First-principles data

compound & theory & valence band offset Ev(Cu2O) − Ev(MoSe2) [eV] & conduction band offset Ec(Cu2O) − Ec(MoSe2) [eV] \\
\hline
MoSe2(0001) [P63/mmc] with a Cu2O(111) [Pn-3m] overlayer & r2SCAN+rVV10 with HSE06 band edges & 0.10 & 0.65 \\